Formula  Symmetry  Theory  Width of the spectral range with hyperbolic behavior [eV]  Chroma C*  Perceptual lightness L*  Redness (a*)  b*  Lowest principal plasma energy [eV]
Dy3Cd8  R-3m  r²SCAN+rVV10  0.00  0.0  77  0.00  0.0  2.04